Calculated properties

crystal & symmetry & case & method & solution enthalpy ΔH$_{sol}$ of cadmium [eV] & solution energy of Cd at the solubility limit [eV] & Cd-induced volume change per dopant atom [Å3] \\
\hline
MoRu$_{3}$ & P$\bar{6}$m2 & dilute limit of Cd doping & r2SCAN meta-GGA & 1.13 & 1.13 & 2.6 \\